{"formula": "Ba3Ce2ZrAs6", "sg": "No. 12", "xc": "r2SCAN+rVV10", "mean Bader charge (Ba) [e]": 1.29, "mean Bader charge (Ce) [e]": 1.66, "mean Bader charge (Zr) [e]": 1.83, "mean Bader charge (As) [e]": -1.51}
{"formula": "LaYPdGa", "sg": "Amm2", "xc": "r²SCAN", "interband ε2 (0.5 eV)": 55, "interband ε2 (0.75 eV)": 48, "interband ε2 (1 eV)": 43, "interband ε2 (1.25 eV)": 28, "interband ε2 (1.5 eV)": 20, "interband ε2 (2 eV)": 15}
{"formula": "CsRb5Cl2Br4", "sg": "C2/m", "xc": "GGA-PBEsol", "volume [Å³ per atom]": 39.3}
{"formula": "C9H11NO3S", "sg": "No. 11", "xc": "r2SCAN+rVV10", "computed least direct gap [eV]": 2.95}
{"formula": "In2Se3(10-10) on ZnGeAs2(110)", "xc": "r2SCAN+rVV10", "work of separation [J/m²]": 0.65, "shortest distance across [Å]": 2.42, "interface dipole [eV]": 0.11}
{"formula": "CaCu2AlS4", "sg": "No. 121", "xc": "r²SCAN", "net magnetic moment [μB per atom]": 0.00}
{"formula": "Y2CuAuO4", "sg": "No. 187", "xc": "r²SCAN", "electron mass (in the ab plane) [m_e]": 0.50, "electron mass (along c) [m_e]": 1.1}
{"formula": "C2H5IN6PbS", "sg": "P21/c", "xc": "r2SCAN shifted to the HSE06 gap with spin–orbit coupling", "refractive index at 589 nm (at 32° from c)": 2.08, "refractive index at 589 nm (along b)": 2.14, "refractive index at 589 nm (at 48° from a)": 2.22}